DFT results

Within DFT-PBEsol, Ga3Sc2AlPN5 in P3 is found to have a unit cell volume (Z = 1) of 159.0 Å³. tetragonal Zn2AsBr in I-42d, no. 122 was studied in r2SCAN+rVV10, where its unit cell volume (Z = 4) equals 391.2 Å³. cubic Cs2NaAsF6 in Fm-3m, no. 225 was studied in N12-SX, where its unit cell volume equals 708.7 Å³ and its number of atoms in the cell equals 40. Within PET-MAD-S 1.6 (machine-learned potential), tetragonal Pb5S4Se in I4/mmm, no. 139 is found to have a volume of the conventional unit cell (20 atoms) of 546.4 Å³. hexagonal calcium selenide in P6_3/mmc, no. 194 was studied in DFT-PBEsol, where its unit cell volume (4 atoms) equals 102.9 Å³ and its volume per atom equals 25.71 Å³. trigonal MgPb3Sn2Se6 in P3m1, no. 156 was studied in PET-OMAD-S (machine-learned potential), where its conventional cell volume equals 316.1 Å³ and its number of formula units Z equals 1. Within PET-MAD-S 1.6 (machine-learned potential), hexagonal ScAuSi in P-6m2, no. 187 is found to have a unit cell volume of 106.3 Å³, a number of atoms in the cell of 6 and a volume per atom of 17.72 Å³. Within DFT-r2SCAN, Hf3AlN in Cmcm is found to have a conventional cell volume of 332.4 Å³, a number of atoms in the cell of 20 and a volume per atom of 16.62 Å³. Within SevenNet-l3i5 (machine-learned potential), BaSr3Al2Nb2O12 in I4mm is found to have a volume of the unit cell of 508.9 Å³ and a number of atoms in the cell of 40. Within SevenNet-0 (machine-learned potential), trigonal CaPbSeO6 in P312, no. 149 is found to have a volume of the conventional unit cell of 124.4 Å³ and a number of atoms in the cell of 9. Within DFT-r2SCAN, monoclinic La3PtIn in P2_1/m, no. 11 is found to have a unit-cell volume of 308.3 Å³ and a number of atoms in the cell of 10. monoclinic SrCa5 in C2/m, no. 12 was studied in DFT-PBE, where its volume of the unit cell equals 529.1 Å³ and its number of formula units Z equals 2. Within DFT-HSE06, rhombohedral HfAl8C7 in R-3m, no. 166 is found to have a cell volume V (hexagonal axes, Z = 3) of 554.4 Å³. orthorhombic MgCu2P4 in Fddd, no. 70 was studied in DFT-r2SCAN, where its unit cell volume equals 927.9 Å³ and its number of formula units Z equals 8. Within DFT-PBEsol, trigonal Al2Ga2N3As in P3m1, no. 156 is found to have a conventional cell volume (8 atoms) of 106.8 Å³. Within MACE-MPA-0 (machine-learned potential), orthorhombic PdCoIr2Si8 in Cmmm, no. 65 is found to have a unit cell volume (24 atoms) of 361.9 Å³.